r2SCAN meta-GGA run on Zn2CuCa (Cmcm) finished: interband part of Im ε(ω) at a photon energy of 3 eV = 12, interband part of Im ε(ω) at a photon energy of 5 eV = 2.8
HISS+SOC run on In2Ga4As3Sb3 (P31m), (10-10) surface, 12.7 Å film finished: surface ionization energy = 5.08 eV
GGA-PBEsol run on AuRbCsCl (F-43m) finished: enthalpy of formation = -1.02 eV atom⁻¹
r2SCAN meta-GGA run on ZrCu2TeSeS (C2/m) finished: per-atom electron population of the occupied Te(5p) states = 4.5, centre of gravity of the occupied Te 5p states with respect to the Fermi energy = -3.06 eV, per-atom electron population of the occupied Se(4p) states = 4.6, centre of gravity of the occupied Se 4p states with respect to the Fermi energy = -3.72 eV, per-atom electron population of the occupied S(3p) states = 4.8, centre of gravity of the occupied S 3p states with respect to the Fermi energy = -4.51 eV
DD-RSH-CAM with spin-orbit coupling run on InMg2LiTe4 (I-42m) finished: calculated Eg = 2.98 eV
r²SCAN with HSE06 band edges run on ordered Cd0.25Zn0.75S (P-43m), Li replacing Cd (LiCd), under the most favorable growth conditions for the defect (remark: further charges may be stable) finished: formation energy (charge +1, Fermi level at VBM) = 0.83 eV, formation energy (charge -1, Fermi level at VBM) = 1.41 eV
r2SCAN meta-GGA run on LiBC2O4F2 (Cmcm) finished: calculated minimum vertical gap between the valence and conduction bands = 4.34 eV
r²SCAN+SOC run on CoPt2Ge (Fmmm) finished: MAE density = 1.00 MJ/m³
r²SCAN+SOC run on BaMg2SbBi (P3m1), P substituting for Sb, 1 in 9 finished: substitution energy E_sub = -0.07 eV
r²SCAN+U run on MnCrTi3P6O24 (P1) finished: site-projected magnetic moment of Mn = 4.32 μ_B, site-projected magnetic moment of Cr = 1.77 μ_B
r²SCAN+rVV10 run on Ge3S5Se (R3) finished: lowest Γ-point phonon frequency excluding acoustic modes (imaginary reported as negative) = 102.6 cm⁻¹
HSE06+D3 run on InSbS3 (C2/m), nanosheet, 1-layer finished: cleavage energy = 0.21 J m-2
GGA-PBEsol run on MoV2Ti (Fm-3m) finished: density of states within about 0.2 eV of the Fermi energy = 1.753 states/eV per atom, mean Fermi speed = 3.671 10⁵ m/s
r2SCAN meta-GGA run on Al3Ru4Ti (Cmmm) finished: enthalpy of formation = -0.80 eV atom⁻¹
r²SCAN+rVV10 run on C30H22N4O8 (P-1) finished: E above hull = 215 meV atom⁻¹, cohesive energy = 5.32 eV atom⁻¹, volumetric mass density = 1.59 g/cm^3
r2SCAN meta-GGA run on MoZr2N3 (P-62m) finished: K0 = 252 GPa